Computed values

With r²SCAN, we obtain for Cs4CdU3O12 (space group Im-3m, cubic) a field gradient's asymmetry (U) of 0.00.

With r²SCAN+D3(BJ), we obtain for Hf2Zr2S7Se (space group P3m1, trigonal) a lattice constant a of 3.659 Å, a lattice constant c of 23.58 Å, a density of 5.120 g/cm³ and a mean distance to the nearest neighbour of 2.559 Å.

Calculations on Ca2CrN3 (space group P-1, triclinic) with GW (G₀W₀@r²SCAN) yield a calculated band gap of 1.79 eV.

With r²SCAN, we obtain for ErSi/Si (111), with interfacial H an interface energy of 0.80 J/m².